Calculated properties

EAM (force field) run on AgAlCu2 in Pm, +2.4% [010] uniaxial strain finished: volume per atom = 14.7 A^3/atom